Simulation summary

Crystal	Symmetry	Functional	Result
ZrTaGe2	R-3m	PET-OMAD-S (machine-learned potential)	cell volume (hexagonal axes) 222.8 Å³; number of atoms in the cell 12; volume per atom 18.57 Å³
trigonal Al2C2Ta3Zr	P3m1	PET-OMAD-S (machine-learned potential)	conventional cell volume (8 atoms) 117.9 Å³
tetragonal Se2Ti3	I4/mmm	r2SCAN+D3(BJ)	conventional cell volume (10 atoms) 182.8 Å³; volume per atom 18.28 Å³
Cu2GeSe3	Cm	MACE-MPA-0 (machine-learned potential)	unit-cell volume 537.2 Å³; number of atoms in the cell 24
rhombohedral Ag21Be3Mg8	R3m	r2SCAN	volume of the conventional unit cell (hexagonal axes) 1617 Å³; number of formula units Z 3; volume per atom 16.84 Å³
Na3AlBr6	C2	r2SCAN+rVV10	unit cell volume (20 atoms) 549.0 Å³
orthorhombic AgGeInS4	Pnma	r2SCAN	volume of the unit cell 620.8 Å³; number of atoms in the cell 28
monoclinic Ag2HgS2SnTe2	C2	r2SCAN	unit cell volume 464.5 Å³; number of atoms in the cell 16
rhombohedral Al5Ni2	R-3m	EAM (force field)	cell volume V (hexagonal axes) 290.6 Å³; number of atoms in the cell 21; volume per atom 13.84 Å³
monoclinic B2C2FeMn3	Pm	HSE06	conventional cell volume 73.23 Å³; number of atoms in the cell 8; volume per atom 9.154 Å³
SnSiGe2	Pmn21	HSE06	conventional cell volume 199.7 Å³; number of formula units Z 2
tetragonal Al3As7Ga2In2	I-4m2	r2SCAN	volume of the unit cell (28 atoms) 681.0 Å³; volume per atom 24.32 Å³
tetragonal CoSi2Ta	P4/nmm	r2SCAN	conventional cell volume (8 atoms) 106.7 Å³
hexagonal Ba2InSiZn2	P-6m2	MACE-MPA-0 (machine-learned potential)	volume of the unit cell (6 atoms) 184.1 Å³
B2 CoFe	Pm-3m	OFR2	volume of the unit cell 22.09 Å³; number of formula units Z 1; volume per atom 11.05 Å³
monoclinic O8Ti3Zr	C2/m	rigid-ion Morse (force field)	unit cell volume 264.5 Å³; number of formula units Z 2